AgTe5 (space group Cmcm) by a learned potential, harmonic, at constant volume, without any electrons' part, on a structure that the potential relaxed and DFT didn't => harmonic heat capacity at 298 K by a learned potential 147.6 J/(mol K)
Pt8Si3B (space group Cm), element: B by a learned potential, harmonic, at constant volume, on a structure that the potential relaxed and DFT didn't => harmonic heat capacity at 298 K by a learned potential 269 J/(mol K)